Within r2SCAN meta-GGA, C1b MnCoSb is found to have a largest atomic moment of 3.69 μB, a magnetisation of 0.73 T, a size of the spin polarisation at Fermi level of 68 % and a lead of parallel spins over the best other order of 9 meV per magnetic atom. As measured, it has a saturation moment per atom of 1.33 μB (C1b).
Within r2SCAN meta-GGA, Co6InN3 (P4mm) (remark: the magnetic order is undecided) is found to have a largest atomic moment of 2.08 μB, a magnetisation of 0.76 T, a size of the spin polarisation at Fermi level of 53 % and a lead of parallel spins over the best other order of 0.0 meV per magnetic atom.
Na3Ni2RuO6 (Fddd) was studied in r2SCAN+U, where its largest atomic moment equals 1.66 μB, its magnetisation equals 0.00 T and its lead of parallel spins over the best other order equals -48 meV per magnetic atom.
anti-PbO-type cobalt monoselenide was studied in r2SCAN+rVV10, where its largest atomic moment equals 1.62 μB, its magnetisation equals 0.00 T, its size of the spin polarisation at Fermi level equals 0.00 % and its lead of parallel spins over the best other order equals -55 meV per magnetic atom.
Within r2SCAN meta-GGA, LaFeSi2 (Cmcm) is found to have a largest atomic moment of 2.28 μB, a magnetisation of 0.00 T, a size of the spin polarisation at Fermi level of 0.00 % and a lead of parallel spins over the best other order of -22 meV per magnetic atom.
Within r2SCAN+rVV10, TiSBr (Pmmn) is found to have a largest atomic moment of 0.51 μB, a magnetisation of 0.00 T, a size of the spin polarisation at Fermi level of 0.00 % and a lead of parallel spins over the best other order of -12 meV per magnetic atom.
Within r2SCAN meta-GGA, NaRu$_{2}$O$_{4}$ (Pnma) is found to have a largest atomic moment of 0.80 μB, a magnetisation of 0.00 T, a size of the spin polarisation at Fermi level of 0.00 % and a lead of parallel spins over the best other order of -10 meV per magnetic atom.
Co$_{3}$Ag$_{3}$Sb$_{4}$ (P4/mmm) was studied in r2SCAN+rVV10 (remark: the magnetic order is undecided), where its largest atomic moment equals 2.15 μB, its magnetisation equals 0.00 T, its size of the spin polarisation at Fermi level equals 0.00 % and its lead of parallel spins over the best other order equals -2 meV per magnetic atom.
Within r2SCAN+U+rVV10, Rb7Mn2I11 (P1) (remark: the magnetic order is undecided) is found to have a largest atomic moment of 4.64 μB, a magnetisation of 0.00 T and a lead of parallel spins over the best other order of 0.0 meV per magnetic atom.
Within r2SCAN+U, CrMoO$_{3}$ (R3c) is found to have a largest atomic moment of 2.36 μB, a magnetisation of 0.00 T and a lead of parallel spins over the best other order of -87 meV per magnetic atom.
NaMn$_{2}$PtAs (P4/nmm) was studied in r2SCAN meta-GGA, where its largest atomic moment equals 3.95 μB, its magnetisation equals 0.00 T, its size of the spin polarisation at Fermi level equals 0.00 % and its lead of parallel spins over the best other order equals -232 meV per magnetic atom.
Within DFT (PBEsol), Fe$_{13}$Ge$_{2}$ (P$\bar{1}$) is found to have a largest atomic moment of 2.30 μB, a magnetisation of 1.90 T, a size of the spin polarisation at Fermi level of 10 % and a lead of parallel spins over the best other order of 34 meV per magnetic atom.
Within r2SCAN meta-GGA, Nb3Fe8Zn (R3m) is found to have a largest atomic moment of 3.17 μB, a magnetisation of 0.00 T, a size of the spin polarisation at Fermi level of 0.00 % and a lead of parallel spins over the best other order of -48 meV per magnetic atom.
Within r2SCAN+rVV10, Ca9YCu8O16Cl4 (Cmmm) is found to have a largest atomic moment of 0.43 μB, a magnetisation of 0.00 T, a size of the spin polarisation at Fermi level of 0.00 % and a lead of parallel spins over the best other order of -31 meV per magnetic atom.
Within r2SCAN meta-GGA, V$_{4}$Ga$_{3}$ (I4/mmm) is found to have a largest atomic moment of 1.64 μB, a magnetisation of 0.00 T, a size of the spin polarisation at Fermi level of 0.00 % and a lead of parallel spins over the best other order of -41 meV per magnetic atom.
Within r2SCAN meta-GGA, Mn$_{2}$Rh (Cmcm) is found to have a largest atomic moment of 3.78 μB, a magnetisation of 0.00 T, a size of the spin polarisation at Fermi level of 0.00 % and a lead of parallel spins over the best other order of -288 meV per magnetic atom.
Ti$_{8}$Ga$_{4}$N (P4/mbm) was studied in r2SCAN meta-GGA (remark: the magnetic order is undecided), where its largest atomic moment equals 0.18 μB, its magnetisation equals 0.05 T, its size of the spin polarisation at Fermi level equals 20 % and its lead of parallel spins over the best other order equals 0.9 meV per magnetic atom.
Within r2SCAN meta-GGA, Sc$_{2}$FeC$_{2}$ (I4/mmm) is found to have a largest atomic moment of 2.71 μB, a magnetisation of 0.00 T, a size of the spin polarisation at Fermi level of 0.00 % and a lead of parallel spins over the best other order of -57 meV per magnetic atom.
Within r2SCAN+U, NaMn$_{2}$O$_{3}$ (P$\bar{3}$1m) (remark: the magnetic order is undecided) is found to have a largest atomic moment of 3.86 μB and a magnetisation of 0.67 T.
CrZr$_{30}$TiO$_{15}$N$_{33}$ (P1) was studied in r2SCAN meta-GGA (remark: the magnetic order is undecided), where its largest atomic moment equals 0.89 μB.
Ga2IrO6 (P312) was studied in r2SCAN meta-GGA, where its largest atomic moment equals 0.96 μB, its magnetisation equals 0.00 T and its lead of parallel spins over the best other order equals -125.6 meV per magnetic atom.
Fe$_{2}$NiSn$_{3}$ (Cmmm) was studied in r2SCAN meta-GGA, where its largest atomic moment equals 2.54 μB, its magnetisation equals 0.00 T, its size of the spin polarisation at Fermi level equals 0.00 % and its lead of parallel spins over the best other order equals -33 meV per magnetic atom.
FeSc$_{24}$Se$_{23}$S$_{24}$ (P1) was studied in r2SCAN meta-GGA, where its largest atomic moment equals 2.71 μB and its magnetisation equals 0.02 T.
beta-copper(II) niobate was studied in r2SCAN+U, where its largest atomic moment equals 0.74 μB, its magnetisation equals 0.00 T and its lead of parallel spins over the best other order equals -3 meV per magnetic atom.
Mn$_{3}$CuAl$_{2}$Ge$_{2}$ (P$\bar{4}$m2) was studied in r2SCAN meta-GGA, where its largest atomic moment equals 3.28 μB, its magnetisation equals 0.37 T, its size of the spin polarisation at Fermi level equals 12 % and its lead of parallel spins over the best other order equals -144 meV per magnetic atom.
CoBe$_{16}$Sn$_{7}$Ge$_{8}$As$_{32}$ (P$\bar{4}$) was studied in r2SCAN meta-GGA, where its largest atomic moment equals 1.68 μB, its magnetisation equals 0.00 T, its size of the spin polarisation at Fermi level equals 0.00 % and its lead of parallel spins over the best other order equals -12 meV per magnetic atom.
ZrNbMoMn$_{3}$ (P6$_{3}$mc) was studied in r2SCAN meta-GGA, where its largest atomic moment equals 2.91 μB, its magnetisation equals 0.00 T, its size of the spin polarisation at Fermi level equals 0.00 % and its lead of parallel spins over the best other order equals -77 meV per magnetic atom.
Within r2SCAN meta-GGA, Bi$_{4}$Co$_{2}$O$_{9}$ (P1) is found to have a largest atomic moment of 2.65 μB, a magnetisation of 0.00 T and a lead of parallel spins over the best other order of -263 meV per magnetic atom.
Mg$_{17}$Ni$_{18}$RhO$_{36}$ (C2/m) was studied in r2SCAN+U, where its largest atomic moment equals 1.65 μB, its magnetisation equals 0.00 T and its lead of parallel spins over the best other order equals -119 meV per magnetic atom.
Ni$_{2}$RhP (I$\bar{4}$) was studied in r2SCAN meta-GGA (remark: the magnetic order is undecided), where its largest atomic moment equals 0.46 μB, its magnetisation equals 0.00 T, its size of the spin polarisation at Fermi level equals 0.00 % and its lead of parallel spins over the best other order equals -3 meV per magnetic atom.
Within r2SCAN+U+rVV10, Mg2Ni2Ta2O9 (P-3c1) is found to have a largest atomic moment of 1.71 μB, a magnetisation of 0.00 T and a lead of parallel spins over the best other order of -3 meV per magnetic atom.
Within r2SCAN+rVV10, CuTiO$_{2}$(TeO$_{3}$) (P2$_{1}$2$_{1}$2$_{1}$) is found to have a largest atomic moment of 0.63 μB, a magnetisation of 0.00 T and a lead of parallel spins over the best other order of -26 meV per magnetic atom.